Computed values

formula & space group & theory & result \\
\hline
CGeMn₂Y & Cmcm, #63 & DFT (PBEsol) & unit cell volume 274.7 Å³; number of atoms in the cell 20; volume per atom 13.73 Å³ \\
AlIS & P2₁/m, #11 & DFT (r2SCAN) & volume of the unit cell 196.1 Å³; number of atoms in the cell 6 \\
Mo2CoNi & Pmmm & DFT (PBE) & cell volume V (Z = 1) 52.08 Å³; volume per atom 13.02 Å³ \\
GeNiTi & P6̄2m, #189 & optPBE-vdW & volume of the conventional unit cell (9 atoms) 127.2 Å³ \\
GePtS₂Se₂ & P2/m, #10 & rVV10 & conventional cell volume (Z = 1) 128.3 Å³ \\
α-Sn & - & DFT (r2SCAN) & cell volume (8 atoms) 281.4 Å³ \\
BaCaGe4O10 & P1 & DFT (r2SCAN) & unit cell volume 193.0 Å³; number of formula units Z 1; volume per atom 12.06 Å³ \\
argyrodite ClLi₆O₅P & - & DFT (r2SCAN) & unit-cell volume (52 atoms) 552.8 Å³ \\
Mg2PbF6 & P-31m & hybrid DFT (HSE06) & cell volume 126.9 Å³; number of formula units Z 1 \\
Hg2SeTe & I212121 & DFT (r2SCAN) & cell volume 1039 Å³; number of atoms in the cell 32 \\
CoMnSnTi & F4̄3m, #216 & HISS & volume of the conventional unit cell 213.3 Å³; number of formula units Z 4 \\
AgPdRhTi & Pmmm, #47 & HSE12 & unit cell volume (Z = 1) 59.52 Å³ \\
CsF₃K₂ & P3̄m1, #164 & DFT (PBEsol) & volume of the conventional unit cell (6 atoms) 126.4 Å³ \\
ordered RuGe₀.₅Si₀.₅ & P2₁, #4 & MACE-MPA-0 (machine-learned potential) & cell volume (8 atoms) 111.6 Å³ \\
P₂PbZn & I4̄2d, #122 & rMS-RPBEl & unit cell volume (16 atoms) 390.6 Å³; volume per atom 24.41 Å³ \\
Hg₂STe₂Zn & Cm, #8 & PET-MAD-S 1.6 (machine-learned potential) & cell volume V 355.8 Å³; number of formula units Z 2 \\
Lu2NO & Fd-3m & DFT (r2SCAN) & volume of the unit cell (64 atoms) 835.6 Å³ \\
Mo₃Se₆TaTe₂ & P3m1, #156 & r2SCAN+D3(BJ) & cell volume V (12 atoms) 264.3 Å³; volume per atom 22.03 Å³ \\
BaHgNa₂P₂ & Pmc2₁, #26 & r2SCAN+rVV10 & unit cell volume (12 atoms) 303.2 Å³ \\
monoclinic As₂Te₃ & - & r2SCAN+rVV10 & unit-cell volume 587.0 Å³; number of atoms in the cell 20 \\
Lu₂Ni₉Sc & R3m, #160 & DFT (r2SCAN) & cell volume V (hexagonal axes) 479.9 Å³; number of atoms in the cell 36; volume per atom 13.33 Å³ \\
VW & Pm3̄m, #221 & DFT (PBEsol) & unit cell volume (2 atoms) 28.36 Å³; volume per atom 14.18 Å³ \\
HO₂V & R3m, #160 & r2SCAN+rVV10 & cell volume (hexagonal axes) 106.8 Å³; number of atoms in the cell 12 \\
Hg2STe & Pmn21 & DFT (PBEsol) & unit cell volume 238.1 Å³; number of formula units Z 2 \\
O₄ScTa & C2/c, #15 & DFT (PBE) & volume of the unit cell (24 atoms) 271.5 Å³ \\
PtTh & Cmcm, #63 & DFT (r2SCAN) & unit cell volume 197.4 Å³; number of formula units Z 4 \\
RhRuSnTi & F4̄3m, #216 & PET-MAD-S 1.6 (machine-learned potential) & volume of the conventional unit cell 247.2 Å³; number of formula units Z 4 \\
Se₄Sn₂TaTe₂ & C2/m, #12 & DFT (r2SCAN) & cell volume V 532.0 Å³; number of atoms in the cell 18 \\
I₅In₄Rb & I4/m, #87 & hybrid DFT (HSE06) & volume of the conventional unit cell 903.4 Å³; number of atoms in the cell 20; volume per atom 45.17 Å³ \\
Sr2Ni3 & Immm & PET-OMat-S (machine-learned potential) & unit-cell volume 205.3 Å³; number of atoms in the cell 10 \\
La₂O₄Zn & Cmce, #64 & DFT (r2SCAN) & unit cell volume (28 atoms) 392.8 Å³; volume per atom 14.03 Å³ \\
AlNNbTi & P6̄m2, #187 & hybrid DFT (HSE06) & unit cell volume 107.3 Å³; number of atoms in the cell 8 \\